According to r²SCAN+U, CaLaNiFeO6 (Pc) has a Ca 3d partial density of states at the Fermi level per eV per Ca atom of 0.001, a La 5d partial density of states at the Fermi level per eV per La atom of 0.002, a La 4f partial density of states at the Fermi level per eV per La atom of 0.001, a Ni 3d partial density of states at the Fermi level per eV per Ni atom of 0.040, a Fe 3d partial density of states at the Fermi level per eV per Fe atom of 0.047 and an O 2p partial density of states at the Fermi level per eV per O atom of 0.040.

At the DFT (r2SCAN) level, Ba2Zn3Al5 (P-4m2) shows a Ba 5d partial density of states at the Fermi level per eV per Ba atom of 0.69, a Zn 3d partial density of states at the Fermi level per eV per Zn atom of 0.011 and an Al 3p partial density of states at the Fermi level per eV per Al atom of 0.38.

At the DFT (r2SCAN) level, Y2Ta4Zn3N3 (C2/c) shows an Y 4d partial density of states at the Fermi level per eV per Y atom of 0.75, a Ta 5d partial density of states at the Fermi level per eV per Ta atom of 0.73, a Zn 3d partial density of states at the Fermi level per eV per Zn atom of 0.019 and a N 2p partial density of states at the Fermi level per eV per N atom of 0.093.

At the DFT (r2SCAN) level, Hf3Fe8Ge (R3m) shows a Hf 5d partial density of states at the Fermi level per eV per Hf atom of 0.29, a Fe 3d partial density of states at the Fermi level per eV per Fe atom of 0.33, a Ge 4s partial density of states at the Fermi level per eV per Ge atom of 0.036 and a Ge 4p partial density of states at the Fermi level per eV per Ge atom of 0.29.

According to DFT (r2SCAN), CaYGa (Pnma) has a Ca 3d partial density of states at the Fermi level per eV per Ca atom of 0.060, an Y 4d partial density of states at the Fermi level per eV per Y atom of 0.11, a Ga 4s partial density of states at the Fermi level per eV per Ga atom of 0.001 and a Ga 4p partial density of states at the Fermi level per eV per Ga atom of 0.046.

At the DFT (r2SCAN) level, La8Ir3 (R-3) shows a La 5d partial density of states at the Fermi level per eV per La atom of 1.08, a La 4f partial density of states at the Fermi level per eV per La atom of 0.10 and an Ir 5d partial density of states at the Fermi level per eV per Ir atom of 0.20.

At the DFT (r2SCAN) level, Sc4Bi2PSe (P2/m) shows a Sc 3d partial density of states at the Fermi level per eV per Sc atom of 0.62, a Bi 6s partial density of states at the Fermi level per eV per Bi atom of 0.003, a Bi 6p partial density of states at the Fermi level per eV per Bi atom of 0.15, a P 3p partial density of states at the Fermi level per eV per P atom of 0.057 and a Se 4p partial density of states at the Fermi level per eV per Se atom of 0.045.

At the DFT (r2SCAN) level, Mn5Co24 (I-43m) shows a Mn 3d partial density of states at the Fermi level per eV per Mn atom of 0.30 and a Co 3d partial density of states at the Fermi level per eV per Co atom of 0.76.

According to DFT (r2SCAN), Ti5P3 (Pnma) has a Ti 3d partial density of states at the Fermi level per eV per Ti atom of 0.79 and a P 3p partial density of states at the Fermi level per eV per P atom of 0.062.

At the DFT (r2SCAN) level, V4W3Mo (Pmmm) shows a V 3d partial density of states at the Fermi level per eV per V atom of 0.76, a W 5d partial density of states at the Fermi level per eV per W atom of 0.58 and a Mo 4d partial density of states at the Fermi level per eV per Mo atom of 0.54.

At the DFT (r2SCAN) level, Ir2Pt (I4/mmm) shows an Ir 5d partial density of states at the Fermi level per eV per Ir atom of 1.23 and a Pt 5d partial density of states at the Fermi level per eV per Pt atom of 0.87.

According to r²SCAN+rVV10, LaSn2S4 (Cmcm) has a La 5d partial density of states at the Fermi level per eV per La atom of 0.22, a La 4f partial density of states at the Fermi level per eV per La atom of 0.098, a Sn 5s partial density of states at the Fermi level per eV per Sn atom of 0.47, a Sn 5p partial density of states at the Fermi level per eV per Sn atom of 0.097 and a S 3p partial density of states at the Fermi level per eV per S atom of 0.34.